DFT results

Calculations on CdZnSe2 (space group No. 8) with BEEF-vdW yield a unit-cell volume of 434.0 Å³ and a number of formula units Z of 4.

Calculations on Al2SeS (space group No. 186) with PBEsol+D3(BJ) yield a volume of the conventional unit cell of 175.9 Å³ and a number of formula units Z of 2.

With MACE-MPA-0 (machine-learned potential), we obtain for rhombohedral CdSnO3 a unit cell volume (hexagonal axes) of 405.8 Å³ and a number of formula units Z of 6.

Calculations on TaTi2C2Si (space group No. 187) with SevenNet-0 (machine-learned potential) yield a cell volume of 148.9 Å³ and a number of atoms in the cell of 12.

Calculations on AlB4NP4 (space group No. 160) with DFT-PBEsol yield a unit cell volume (hexagonal axes) of 348.3 Å³ and a number of atoms in the cell of 30.

With DFT-PBEsol, we obtain for Co4Pt (space group No. 71) a unit-cell volume of 114.9 Å³, a number of formula units Z of 2 and a volume per atom of 11.49 Å³.

Calculations on ScRhNiZn (space group No. 216) with DFT-PBEsol yield a cell volume (Z = 4) of 222.0 Å³ and a volume per atom of 13.87 Å³.

Calculations on Ga3AlAs2Sb2 (space group No. 25) with DFT-PBEsol yield a cell volume of 204.9 Å³ and a number of atoms in the cell of 8.

Calculations on K2BeF4 (space group Pnma) with r2SCAN+rVV10 yield a unit cell volume of 390.6 Å³ and a number of atoms in the cell of 28.

With PBE+U, we obtain for V3O5F (space group No. 7) a unit cell volume (18 atoms) of 193.5 Å³.

With DFT (r2SCAN), we obtain for NiIr5Ga6 (space group No. 10) a cell volume V (Z = 1) of 163.7 Å³.

With r2SCAN+D3(BJ), we obtain for Bi2Sb2SSeTe4 (space group Cm) a conventional cell volume (20 atoms) of 624.7 Å³.

Calculations on Cu3InAl2 (space group P4/mmm) with DFT-PBEsol yield a volume of the unit cell of 85.42 Å³ and a number of atoms in the cell of 6.

With DFT (r2SCAN), we obtain for AlVBO4 (space group No. 62) a conventional cell volume of 239.1 Å³ and a number of atoms in the cell of 28.

With DFT (r2SCAN), we obtain for Hf2CoCuGa2 (space group P3m1) a cell volume V (Z = 1) of 94.86 Å³.

With DFT (r2SCAN), we obtain for TlYO2 (space group No. 166) a cell volume V (hexagonal axes, Z = 3) of 202.7 Å³.

With vdW-DF3-opt2, we obtain for CH4 (space group No. 217) (remark: doubtful: the pseudopotential, basis or grid may have caused an error) a volume of the unit cell of 90.63 Å³ and a number of atoms in the cell of 10.

Calculations on WMoSeTe3 (space group No. 31) with r2SCAN+rVV10 yield a cell volume V of 293.7 Å³ and a number of formula units Z of 2.

With DFT (r2SCAN), we obtain for KBiSe2 (space group No. 166) a conventional cell volume (hexagonal axes) of 366.8 Å³ and a number of atoms in the cell of 12.

With DFT (r2SCAN), we obtain for YAgF4 (space group No. 62) a unit cell volume of 312.5 Å³ and a number of atoms in the cell of 24.

With DFT (r2SCAN), we obtain for Re14RuOs (space group No. 156) a cell volume of 233.1 Å³ and a number of formula units Z of 1.

Calculations on TaGe3 (space group No. 139) with SevenNet-l3i5 (machine-learned potential) yield a volume of the unit cell (8 atoms) of 139.0 Å³ and a volume per atom of 17.38 Å³.

Calculations on BiAs2PSe2Te4 (space group No. 6) with rev-vdW-DF2 yield a unit cell volume of 551.5 Å³ and a number of formula units Z of 2.

With MEAM (force field), we obtain for fcc Pd a conventional cell volume (4 atoms) of 58.82 Å³ and a volume per atom of 14.71 Å³.

With MACE-MPA-0 (machine-learned potential), we obtain for NiCuTe4 (space group No. 10) a volume of the unit cell of 145.4 Å³ and a number of atoms in the cell of 6.

With r2SCAN+rVV10, we obtain for At4Cl (space group No. 1) a volume of the unit cell of 489.9 Å³ and a number of atoms in the cell of 10.

With DFT-PBE, we obtain for KLiTa2O6 (space group No. 65) a unit cell volume (20 atoms) of 254.2 Å³.

With PET-OMat-S (machine-learned potential), we obtain for LiCaP (space group No. 187) a volume of the conventional unit cell (Z = 1) of 59.89 Å³.

Calculations on Pb6CdTe7 (space group I4/mmm) with r2SCAN-L yield a cell volume V (28 atoms) of 959.4 Å³.

Calculations on Ba2ZrRuO6 (space group P4/mmm) with DFT (r2SCAN) yield a unit cell volume of 139.4 Å³, a number of atoms in the cell of 10 and a volume per atom of 13.94 Å³.

With DFT-PBEsol, we obtain for wurtzite HgTe a unit cell volume (Z = 2) of 138.6 Å³ and a volume per atom of 34.64 Å³.

With DFT-PBEsol, we obtain for Mg2Au3Ag3Hg (space group No. 8) a unit cell volume of 311.7 Å³ and a number of formula units Z of 2.